* magnesium orthosilicate [P-3m1]: DFT (r2SCAN) Froehlich coupling parameter of the electron polaron 2.06, electron-polaron binding energy E_b 168 meV, polaron-renormalized electron effective mass 0.63 m₀, hole Fröhlich coupling constant 6.32, average LO phonon energy 79 meV